First-principles data

As1 Co1 Ti1 in No. 62
functional: r2SCAN with spin–orbit coupling
remark: The undoped crystal's own electrons and holes change the coefficient by 10 μV/K or more up to 10²¹ per cm³ at 300 K, up to 10²¹ at 600 K and up to 10²¹ at 900 K, and the second set's often at heavier doping and lower temperature too. Those values, of which some even have their sign reversed, hang on the overlap, and on giving electrons and holes the same relaxation time. r2SCAN can close a real gap. HSE06 gives these bands no gap
relaxation-time-normalized electrical conductivity of the undoped crystal parallel to the c axis at 300 K: 17 ×10¹⁸ per Ω m s
relaxation-time-normalized electrical conductivity of the undoped crystal parallel to the c axis at 600 K: 26 ×10¹⁸ per Ω m s
relaxation-time-normalized electrical conductivity of the undoped crystal parallel to the c axis at 900 K: 33 ×10¹⁸ per Ω m s

Ga2 Se1 Si1 in No. 122
functional: r2SCAN with spin–orbit coupling
electrical conductivity per relaxation time σ/τ of the undoped material at 600 K: 2.8e-05 ×10¹⁸ per Ω m s
electrical conductivity per relaxation time σ/τ of the undoped material at 900 K: 0.0044 ×10¹⁸ per Ω m s

As3 Ga1 In2 in No. 119
functional: r2SCAN with spin–orbit coupling
remark: The undoped crystal's own electrons and holes change the coefficient by 10 μV/K or more up to 10¹⁹ per cm³ at 600 K and up to 10¹⁹ at 900 K, and the second set's often at heavier doping and lower temperature too. Those values, of which some even have their sign reversed, hang on the gap, and on giving electrons and holes the same relaxation time. r2SCAN usually makes a gap too narrow. HSE06 gives these bands a gap of 0.49 eV
electrical conductivity per relaxation time σ/τ of the undoped material at 600 K: 0.34 ×10¹⁸ per Ω m s
electrical conductivity per relaxation time σ/τ of the undoped material at 900 K: 1.0 ×10¹⁸ per Ω m s

B1 Pt2 Y1 in No. 180
functional: r2SCAN with spin–orbit coupling
remark: The undoped crystal's own electrons and holes change the coefficient by 10 μV/K or more up to 10²¹ per cm³ at 300 K, up to 10²¹ at 600 K and up to 10²¹ at 900 K, and the second set's often at heavier doping and lower temperature too. Those values, of which some even have their sign reversed, hang on the overlap, and on giving electrons and holes the same relaxation time. r2SCAN can close a real gap. HSE06 gives these bands no gap
electrical conductivity per relaxation time σ/τ of the undoped material at 300 K: 38 ×10¹⁸ per Ω m s
electrical conductivity per relaxation time σ/τ of the undoped material at 600 K: 43 ×10¹⁸ per Ω m s
electrical conductivity per relaxation time σ/τ of the undoped material at 900 K: 50 ×10¹⁸ per Ω m s

As3 Ca2 Zn2 in No. 12
functional: r2SCAN with spin–orbit coupling
remark: The undoped crystal's own electrons and holes change the coefficient by 10 μV/K or more up to 10¹⁸ per cm³ at 600 K and up to 10¹⁹ at 900 K, and the second set's often at heavier doping and lower temperature too. Those values hang on the gap, and on giving electrons and holes the same relaxation time. r2SCAN usually makes a gap too narrow. HSE06 gives these bands a gap of 0.80 eV
electrical conductivity per relaxation time σ/τ of the undoped material in its most conductive direction at 300 K: 0.00040 ×10¹⁸ per Ω m s
electrical conductivity per relaxation time σ/τ of the undoped material in its most conductive direction at 600 K: 0.12 ×10¹⁸ per Ω m s
electrical conductivity per relaxation time σ/τ of the undoped material in its most conductive direction at 900 K: 1.0 ×10¹⁸ per Ω m s
undoped electrical conductivity over relaxation time along the second principal axis at 300 K: 0.00022 ×10¹⁸ per Ω m s
undoped electrical conductivity over relaxation time along the second principal axis at 600 K: 0.062 ×10¹⁸ per Ω m s
undoped electrical conductivity over relaxation time along the second principal axis at 900 K: 0.46 ×10¹⁸ per Ω m s

SrAg2Te2 in P-3m1
functional: r2SCAN with spin–orbit coupling
electrical conductivity per relaxation time σ/τ of the undoped material at 600 K: 1.7e-05 ×10¹⁸ per Ω m s
electrical conductivity per relaxation time σ/τ of the undoped material at 900 K: 0.0018 ×10¹⁸ per Ω m s

Tl2SnAs2S6 in P-3
functional: r2SCAN with spin–orbit coupling
remark: The undoped crystal's own electrons and holes change the coefficient by 10 μV/K or more up to 10¹⁸ per cm³ at 900 K, and the second set's often at heavier doping and lower temperature too. Those values hang on the gap, and on giving electrons and holes the same relaxation time. r2SCAN usually makes a gap too narrow. HSE06 gives these bands a gap of 1.64 eV
undoped electrical conductivity over relaxation time along the a axis at 900 K: 0.0063 ×10¹⁸ per Ω m s
relaxation-time-normalized electrical conductivity of the undoped crystal parallel to the c axis at 900 K: 0.0034 ×10¹⁸ per Ω m s